DFT results

Within r2SCAN+U, SrMoF7 (space group P21) is found to have a B/G of 2.13, a longitudinal wave speed c_L of 4.62 km s⁻¹, a shear sound velocity of 2.48 km s⁻¹, a Debye velocity of 2.77 km s⁻¹, a Debye temperature of 352 K and a minimum phonon thermal conductivity of 0.97 W/m·K.
Within AM05, BiU2SbTe2 (space group P21/m, #11) (2:2 superlattice) is found to have a net magnetic moment μ of 0.8 μB/atom.
Hf6Se2S (space group P-3m1, #164) was studied in r2SCAN with the coupling to phonons, where its linear specific heat coefficient at the r2SCAN level equals 11.00 mJ/(mol K²).
Within r2SCAN meta-GGA, NaHgAsO4 (space group Cmcm) is found to have an energy above hull (E_hull) of 0.0 meV atom⁻¹, a cohesive energy (E_coh) of 3.58 eV atom⁻¹, a mass density of 6.24 g/cm³ and a DFT+SOC formation energy of -1.326 eV atom⁻¹.
Sr11Ta3O18 (strontium tantalum oxide) (space group P321, #150) was studied in r2SCAN meta-GGA, where its compression modulus equals 97 GPa.
Within r2SCAN+rVV10 shifted to the HSE06 gap, Bi2Rb3Cl6F3 (space group P-3m1, #164) is found to have an ordinary index n_o at 589 nm (E ⊥ c) of 1.84 and a refractive index along the c axis at 589 nm of 1.83.
double perovskite Cs2NaFeCl6 (space group Fm-3m) was studied in r2SCAN+D4 (remark: with HSE06's ε∞), where its highest zone-center phonon frequency with LO-TO splitting equals 298 cm^-1.
Ge2Sb2Se5 (space group P-3m1) was studied in r2SCAN+rVV10, where its ΔE_f equals -0.2 eV atom⁻¹.